Computed values

- rhombohedral KNbO3 (R3m): AM05 unit cell volume (hexagonal axes, Z = 3) 194.2 Å³